DFT results

With r2SCAN meta-GGA, we obtain for Ta2SiO6 in #136 a net spin moment of 0.0 μ_B/atom.
Calculations on PbPuH2F8 in #12 with r2SCAN meta-GGA yield a net spin moment of 0.3 μ_B/atom.
With r2SCAN meta-GGA, we obtain for VPaSr2S6 in #14 a net spin moment of 0.2 μ_B/atom.
Calculations on Sn2Al2BeN4 in #31 with r2SCAN+rVV10 yield a net spin moment of 0.0 μ_B/atom.
With HSE06+D3, we obtain for Ba2SeO5 in #107 a net spin moment of 0.0 μ_B/atom.
With PBEsol+SOC, we obtain for FeCo2Pt in P4/mmm a net spin moment of 1.6 μ_B/atom.
With r2SCAN meta-GGA, we obtain for SnPd6Ti5 in #71 a net spin moment of 0.4 μ_B/atom.
Calculations on Mn2As2O7 in C2/m (spins ferromagnetic) with r2SCAN meta-GGA yield a net spin moment of 0.9 μ_B/atom.
Calculations on Ga3Fe2 in #164 with r2SCAN meta-GGA yield a net spin moment of 0.0 μ_B/atom.
With r2SCAN meta-GGA, we obtain for Zr3Cu2Au in P4mm a net spin moment of 0.0 μ_B/atom.
With r2SCAN meta-GGA, we obtain for AgNpO4 in P21/c a net spin moment of 0.0 μ_B/atom.
With r2SCAN+U, we obtain for Mn7P6O24 in #2 (remark: the magnetic order is undecided) a net spin moment of 0.6 μ_B/atom.
With r2SCAN meta-GGA, we obtain for Ti3YSr4O12 in #229 a net spin moment of 0.1 μ_B/atom.
Calculations on PbTlPd in #69 with r2SCAN meta-GGA yield a net spin moment of 0.0 μ_B/atom.
With r2SCAN+U, we obtain for CoMnP2O8 in #1 a net spin moment of 0.2 μ_B/atom.
Calculations on AmCu2La3O8 in #99 with r2SCAN meta-GGA yield a net spin moment of 0.4 μ_B/atom.
Calculations on Ti6AgAu in Pm-3 with r2SCAN meta-GGA yield a net spin moment of 0.0 μ_B/atom.
Calculations on TaGa2Cu2Se5 in #2 with r2SCAN+rVV10 yield a net spin moment of 0.0 μ_B/atom.
Calculations on Pt2Co2Zr7 in #44 with r2SCAN meta-GGA yield a net spin moment of 0.0 μ_B/atom.
Calculations on CeNi6Zn6 in Immm with revTPSS yield a net spin moment of 0.0 μ_B/atom.
With r2SCAN meta-GGA, we obtain for Li3O2 in #194 a net spin moment of 0.0 μ_B/atom.
With r2SCAN+rVV10, we obtain for Mo3IrTe5 in #2 (remark: the magnetic order is undecided) a net spin moment of 0.0 μ_B/atom.
Calculations on ZrMg4Sc in #47 with r2SCAN meta-GGA yield a net spin moment of 0.2 μ_B/atom.
With r2SCAN meta-GGA, we obtain for IrBa6O2 in #15 a net spin moment of 0.1 μ_B/atom.
Calculations on TiMoMnRu3Ga2 in Cmme with r2SCAN meta-GGA yield a net spin moment of 0.0 μ_B/atom.
With r2SCAN meta-GGA, we obtain for AuBiO2 in #11 a net spin moment of 0.0 μ_B/atom.
Calculations on CsAsBr4 in #12 with r2SCAN+rVV10 yield a net spin moment of 0.0 μ_B/atom.
Calculations on MnScGe in #189 with r2SCAN meta-GGA yield a net spin moment of 1.2 μ_B/atom.
With HSE06 hybrid DFT, we obtain for MnK2Cl4Br2 in #139 a net spin moment of 0.3 μ_B/atom.
With r2SCAN meta-GGA, we obtain for CuMnHf4 in #123 a net spin moment of 0.6 μ_B/atom.
Calculations on VNiTlBr6 in #5 with r2SCAN+U+rVV10 yield a net spin moment of 0.0 μ_B/atom.
With HISS, we obtain for VPt2S6 in R-3 (spins alternating (10-10) planes) a net spin moment of 0.0 μ_B/atom.